Computed values

formula  space group  functional  result
GePd2  P4/nmm  r2SCAN meta-GGA  Pd–Ge nearest-neighbor distance 2.41 Å
CoCuO6Te  Pc  r²SCAN+U  Co–O nearest-neighbor distance 1.90 Å; Te–O nearest-neighbor distance 1.92 Å; Cu–O nearest-neighbor distance 1.94 Å